Calculated properties

compound, space group, case, method, remark, result
monoclinic Tc(NH3)2O(OH)2, "C2, monoclinic", -, r²SCAN+rVV10, -, formation energy -0.77 eV per atom
alpha-germanium, -, O(i)–Bi(Ge) complex, HSE, shallow levels aren't counted, highest stable charge state 1 e
cubic K2PtBr6, Fm-3m, electrons, HSE06+SOC, -, maximum PF/τ at 300 K 8.0 ×10¹⁰ W/(m K² s); maximum PF/τ at 600 K 21 ×10¹⁰ W/(m K² s); maximum PF/τ at 900 K 34 ×10¹⁰ W/(m K² s)
(110)-oriented orthorhombic RhNi3Si2 surface, "Pmc2_1, orthorhombic", 9.6 Å slab, HSE, -, average DOS within approximately ±0.2 eV of the Fermi level 0.309 states/eV per atom
Pt2CuZn, Cmmm, -, HSE, -, calculated energy band gap 0.00 eV
monoclinic BaMn3O6, "C2/m, monoclinic", -, r²SCAN+U, -, Mn–O nearest-neighbor distance 1.89 Å; Ba–O nearest-neighbor distance 2.74 Å
orthorhombic Na2AuSb, "Cmcm, orthorhombic", "Na(i), Δμ at the growth limit of lowest defect ΔH_f", r²SCAN+rVV10 with HSE06 band edges, -, midgap formation energy 0.68 eV
triclinic C12H18O2, "P-1, triclinic", -, r²SCAN+rVV10, -, formation energy relative to the convex hull 116 meV/atom; cohesive energy 4.61 eV per atom; ρ_calc 1.34 g/cm³
triclinic Ca7NiMo8O32, "P1, triclinic", -, r²SCANh, -, calculated energy band gap 4.05 eV
α-quartz SiO2, P3221, As on Si's site next to Zr on Si's site, r²SCAN, the host may rearrange around As_Si–Zr_Si(-1), metastable (0/−1) defect level above the top of the valence band 2.85 eV
trigonal SrGeSeO6, "P312, trigonal", -, r²SCAN, -, unsigned quadrupole coupling constant (QCC) of Ge 8.44 MHz; highest Ge NQR frequency 1.41 MHz; EFG V_zz (Se) 0.73 ×10²¹ V/m²; selenium electric field gradient (EFG) asymmetry parameter 0.00; EFG V_zz (O) 13.9 ×10²¹ V/m²; oxygen electric field gradient (EFG) asymmetry parameter 0.65
rhombohedral Bi2Ge2Te5, "R3m, rhombohedral", -, r²SCAN+SOC, "The undoped crystal's own electrons and holes change the coefficient by 10 μV/K or more up to 10¹⁹ per cm³ at 300 K, up to 10²⁰ at 600 K and up to 10²⁰ at 900 K, and the second set's often at heavier doping and lower temperature too. Those values, of which some even have their sign reversed, hang on the overlap, and on giving electrons and holes the same relaxation time. r2SCAN can close a real gap. HSE06 gives these bands no gap", intrinsic Seebeck coefficient at 300 K 45 uV/K; intrinsic Seebeck coefficient at 600 K -4 uV/K; intrinsic Seebeck coefficient at 900 K -27 uV/K
monoclinic Cd31TeSe24S8, "Cm, monoclinic", -, HSEsol, -, ρ_calc 5.49 g/cm³
monoclinic ZrTeSe4, "C2/m, monoclinic", +3% (100) biaxial strain, rev-vdW-DF2, -, calculated direct band gap 0.389 eV
tetragonal K2MgNiF6, "P4/mmm, tetragonal", -, r²SCAN+U, -, conduction-band effective mass 4.40 m_0
TiAlGe, Cmcm, -, r²SCAN, "metallic, and in good metals electrons carry most of the heat", B/G 1.41; longitudinal elastic wave velocity (v_l) 6.65 km s⁻¹; speed of sound (transverse waves) 4.01 km s⁻¹; mean acoustic wave velocity 4.43 km s⁻¹; Debye temperature θ_D 527 K; minimum lattice contribution to the thermal conductivity 1.3 W m-1 K-1